Computed values

According to Boltzmann equation in PET-MAD, on a structure that the potential relaxed and DFT didn't, with Si's mass set to 74, Ag2ZnSiSe4 [I-4] (temperature: 300, grain: 20, mass of: Si, mass: 74.0) has an average lattice thermal conductivity at 300 K for a grain size of 20 nm (BTE, machine-learning potential, atomic mass of one element changed) of 0.43 W/(m K).